{"formula": "vertical WTeS/MoSe2 heterostructure of monolayers", "xc": "HSE06 with r2SCAN's spin-orbit shift", "computed energy gap of the bottom layer [eV]": 1.79, "computed energy gap of the top layer [eV]": 1.65}
{"formula": "vertical Mo0.75W0.25Se2/WSe2 heterostructure of monolayers", "xc": "HSE06 with r2SCAN's spin-orbit shift", "computed energy gap of the bottom layer [eV]": 1.720, "computed energy gap of the top layer [eV]": 1.776}
{"formula": "vertical Bi2Te3/MoTe2 heterostructure of monolayers", "xc": "HSE06 with r2SCAN's spin-orbit shift", "remark": "unreliable, as it has next to no gap", "computed energy gap of the bottom layer [eV]": 1.37}
{"formula": "BN on PtSe2", "xc": "HSE06 with r2SCAN's spin-orbit shift", "computed energy gap of the bottom layer [eV]": 1.74, "computed energy gap of the top layer [eV]": 5.65}
{"formula": "vertical BiTeBr/WSi2N4 heterostructure of monolayers", "xc": "HSE06 with r2SCAN's spin-orbit shift", "computed energy gap of the bottom layer [eV]": 2.73}
{"formula": "vertical InOCl/phosphorene heterostructure of monolayers", "xc": "HSE06 with r2SCAN's spin-orbit shift", "computed energy gap of the bottom layer [eV]": 1.55, "computed energy gap of the top layer [eV]": 4.25}
{"formula": "vertical MoS2/WS2 heterostructure of monolayers", "xc": "HSE06 with r2SCAN's spin-orbit shift", "computed energy gap of the bottom layer [eV]": 2.04, "computed energy gap of the top layer [eV]": 2.07}
{"formula": "vertical PtTeSe/In2Se3-oct heterostructure of monolayers", "xc": "HSE06 with r2SCAN's spin-orbit shift", "computed energy gap of the bottom layer [eV]": 1.504, "computed energy gap of the top layer [eV]": 1.131}